Compound; Space group; Theory; Result
Al2Co3; R-3m; DFT-r2SCAN; volume of the unit cell (hexagonal axes, 30 atoms) 384.2 Å³
Ge3PbTe4; R3m; DFT-r2SCAN; "volume of the unit cell (hexagonal axes) 741.9 Å³; number of atoms in the cell 24; volume per atom 30.91 Å³"
AgC2N2Na; R-3m; PET-MAD-S 1.6 (machine-learned potential); "volume of the unit cell (hexagonal axes) 307.3 Å³; number of atoms in the cell 18"
C3Si5; Pm; DFT-r2SCAN; "volume of the unit cell 93.41 Å³; number of formula units Z 1"
VO2F; C2/c; r2SCAN+U+rVV10; volume of the unit cell (32 atoms) 397.4 Å³
CoPd; P-3m1; PET-OMat-S (machine-learned potential); volume of the unit cell (4 atoms) 53.18 Å³
Sr3In3Ge2NbO14; P321; DFT-HSE06; "volume of the unit cell 342.6 Å³; number of atoms in the cell 23; volume per atom 14.90 Å³"
ordered GaSb0.25As0.75; P-43m; DFT-r2SCAN; volume of the unit cell (8 atoms) 193.7 Å³
Ca3InZn2; Cmmm; DFT-r2SCAN; "volume of the unit cell (Z = 2) 309.4 Å³; volume per atom 25.78 Å³"
Sc2InAl3N6; Amm2; DFT-PBE; "volume of the unit cell 249.4 Å³; number of atoms in the cell 24"
CN2Ti2V; I4/mmm; DFT-r2SCAN; volume of the unit cell (Z = 2) 112.0 Å³
Al2PtTa; I4/mmm; DFT-PBE; "volume of the unit cell 127.5 Å³; number of formula units Z 2"
KMnO6Ru; P312; DFT-r2SCAN; "volume of the unit cell 129.3 Å³; number of formula units Z 1"
In2MgTe4; I-4; r2SCANh; "volume of the unit cell (Z = 2) 504.3 Å³; volume per atom 36.02 Å³"
FeMnPt2; P4/mmm; DFT-r2SCAN; volume of the unit cell (Z = 1) 57.16 Å³
Ba5P8; C2/m; r2SCAN+rVV10; volume of the unit cell (26 atoms) 768.6 Å³